Q: What does PBEsol+SOC give for Ta2FeCoNi4 in No. 65 (remark: another spin order may be lower)?
A: The magnetic moment per formula unit is 2.28 μB.

Task: estimate the PBEsol result for Li2Ge in P-3m1.
Answer: magnetic moment per formula unit 0.00 μB

Task: estimate the mTASK result for Mn2RuC6As6 in No. 162 (remark: not the ground state).
Answer: magnetic moment per formula unit 0.00 μB

Q: What does r2SCAN give for Ti3W3Re3Pd in No. 123?
A: The magnetic moment per formula unit is 0.00 μB.

Task: estimate the HSE06 result for B2AsP in No. 122.
Answer: magnetic moment per formula unit 0.00 μB

Task: estimate the r2SCAN result for Mg3Rh8Tl4Sn3 in No. 166.
Answer: magnetic moment per formula unit 0.00 μB

Q: What does rVV10 give for SrCeNiO4 in No. 107 (remark: another spin order may be lower)?
A: The magnetic moment per formula unit is 1.10 μB.

Q: What does rev-vdW-DF2 give for orthorhombic CuGeO3 in Pmma (remark: other calculations of this phase find no net moment)?
A: The magnetic moment per formula unit is 0.94 μB.

Task: estimate the r2SCAN result for Ti3Ru2RhAs3 in No. 38.
Answer: magnetic moment per formula unit 0.00 μB

Task: estimate the r²SCAN+rVV10 result for CaCuSi in No. 187.
Answer: magnetic moment per formula unit 0.00 μB

Q: What does RPBE give for Gd4GaSbS9 in No. 41 (remark: in its own antiferromagnetic order)?
A: The magnetic moment per formula unit is 0.00 μB.

Task: estimate the r2SCAN result for Ta3B2C2 in No. 187.
Answer: magnetic moment per formula unit 0.00 μB